DFT results

compound, space group, case, theory, result
Sr2LaSbO6, R-3, -, r2SCANh, calculated band gap 5.54 eV
Rh, Fm-3m, at 15 GPa, WC, density of states within about 0.2 eV of the Fermi level 1.171 states/eV per atom; mean Fermi velocity 6.606 10⁵ m/s
Li2InGaO4, Pc, -, r2SCAN+rVV10, density 4.71 g/cm³; energy above competing phases 47 meV/atom; cohesive energy 4.62 eV/atom
Ni2FeTaO6, R3, -, r2SCAN+U, magnetic moment 0.00 μB per atom